Calculated properties

Pu<sub>3</sub>ScCs<sub>4</sub>S<sub>8</sub> [R-3m] was studied in r²SCAN+rVV10, where its cell volume (hexagonal axes, 48 atoms) equals 1389 Å³.
NiPd<sub>2</sub>CoSi<sub>4</sub> [Pm] was studied in SevenNet-l3i5 (machine-learned potential), where its cell volume equals 217.4 Å³ and its number of atoms in the cell equals 16.
AgTlTe<sub>2</sub> [I-4m2] was studied in optB88-vdW, where its cell volume equals 241.0 Å³ and its number of formula units Z equals 2.
Cu<sub>2</sub>SrAs<sub>2</sub> [Fmmm] was studied in SevenNet-l3i5 (machine-learned potential), where its cell volume (20 atoms) equals 386.6 Å³.